| crystal | symmetry | theory | EPC constant λ at a p-type doping level of 0.1 holes/atom (r2SCAN) | logarithmic average phonon frequency ω_log at 0.1 holes per atom in r2SCAN [meV] | r2SCAN superconducting transition temperature from anisotropic theory with 0.1 holes per atom [K] | r2SCAN superconducting transition temperature at a doping of 0.1 holes per atom [K] |
|---|---|---|---|---|---|---|
| Ag2GaAlSe4 | I-4 | DFT (r2SCAN) | 0.39 | 9.2 | 0.3 | 0.3 |